r²SCAN gives Sr3MgGe2 (Ibam) a splitting of the top two valence bands of 0.13 eV.